First-principles data

Cd(OH)2 (space group Cm) by r²SCAN → switching barrier upper bound 364 meV/atom, polar well depth upper bound 74.2 meV/atom, ideal switching field upper bound 349 MV/cm, non-polar reference's energy above the crystal 74.2 meV/atom